Calculated properties

According to PET-MAD-S 1.6 (machine-learned potential), hexagonal LaZnAl (P63mc) (remark: doubtful: it relaxed to a cell whose proportions differ from the given one's by over 8%) has a conventional cell volume (6 atoms) of 143.5 Å³.

According to DFT (r2SCAN), orthorhombic TiO(SO4) (Pnma) has a unit cell volume of 383.3 Å³ and a number of atoms in the cell of 28.

According to PET-MAD-S 1.6 (machine-learned potential), rhombohedral Pb4ZnS5 (R-3m) has a volume of the unit cell (hexagonal axes, 30 atoms) of 730.8 Å³.

According to DFT (r2SCAN), orthorhombic MgTa2O6 (Pbcn) has a unit cell volume of 407.5 Å³ and a number of formula units Z of 4.

According to DFT (r2SCAN), KPdBrF2 (Cmcm) has a unit cell volume of 374.8 Å³, a number of atoms in the cell of 20 and a volume per atom of 18.74 Å³.

According to DFT (r2SCAN), hexagonal TiS (P63/mmc) has a conventional cell volume (4 atoms) of 59.31 Å³.

According to r2SCAN+rVV10, tetragonal Ba4Fe2S4I5 (I4/m) has a cell volume (30 atoms) of 973.5 Å³.

At the DFT (PBEsol) level, monoclinic CoPtPdNi (Pm) shows a cell volume of 102.1 Å³ and a number of formula units Z of 2.